* monoclinic RbGeH₃ (space group P2₁/m): LAK volume of the conventional unit cell 189.4 Å³, number of formula units Z 2, volume per atom 18.94 Å³
* Ni6ZnCd (space group P-6m2): PET-OMat-S (machine-learned potential) volume of the conventional unit cell (8 atoms) 97.65 Å³
* Sr4TiRuO8 (space group Cmmm): DFT-PBEsol unit-cell volume 377.0 Å³, number of formula units Z 2
* trigonal Al₂NP (space group P3m1): DFT-PBEsol volume of the conventional unit cell 59.76 Å³, number of formula units Z 1, volume per atom 14.94 Å³
* monoclinic C₄H₉N₇ (space group P2₁/m): rVV10 cell volume V 355.6 Å³, number of formula units Z 2
* TaTi3V6W2 (space group R3m): HSE12s volume of the unit cell (hexagonal axes, 36 atoms) 543.6 Å³
* orthorhombic Mo₂Ru₃Co₃ (space group Amm2): PET-OMat-S (machine-learned potential) cell volume 207.9 Å³, number of formula units Z 2, volume per atom 13.00 Å³
* Li2MgSnSe2Te2 (space group C2): DFT-r2SCAN volume of the conventional unit cell (16 atoms) 462.9 Å³
* BaCd2Sb2 (space group P63/mmc): DFT-r2SCAN unit-cell volume 328.7 Å³, number of formula units Z 2
* ZnCdSe2 (space group P-4m2): DFT-PBEsol volume of the conventional unit cell 100.7 Å³, number of atoms in the cell 4, volume per atom 25.18 Å³
* orthorhombic Ta₃Mn₃Ir₃Al₂Tl (space group Imm2): SevenNet-0 (machine-learned potential) volume of the conventional unit cell 365.9 Å³, number of atoms in the cell 24
* C15 ZrMo2 (space group Fd-3m): SCAN cell volume V (24 atoms) 434.6 Å³